Calculated properties

| Compound | Space group | Functional | per-atom electron population of the occupied Sn(5p) states | EF-referenced center of mass of the occupied Sn 5p partial DOS [eV] |
|---|---|---|---|---|
| Cu2NiSn | P4/mmm | r2SCAN | 3.2 | -4.37 |